Ti4Ta9V5Ge6C12 (P3m1)
functional: r2SCAN
lattice mismatch strain on 4H-SiC(0001) (best symmetry-preserving match): 1.2 %
in-plane strain for the best simple match to a 4H-SiC(0001) substrate without symmetry breaking: 1.2 %
lattice mismatch strain on 4H-SiC(0001) (best simple match): 1.2 %